When Sb2AsS2 in C2/m, #12 is calculated with DFT (r2SCAN), the fixed-lattice el-ph contribution to dE_g/dT at 300 K is -0.33 meV/K, the fixed-lattice el-ph contribution to ΔEg(ZPR) is -54 meV and the electron-phonon renormalization of the band gap at 300 K (fixed lattice) is -127 meV.
When YAB (YAl3(BO3)4) in R32 is calculated with DFT (r2SCAN), the rate of change of band-gap energy with temperature at 300 K is -0.59 meV/K, the zero-point renormalization of the band gap is -1182 meV, the band gap renormalization at 300 K is -1282 meV, the thermal shift of the energy gap on going from 0 to 300 K is -100 meV and the orientationally averaged clamped-ion permittivity is 3.10.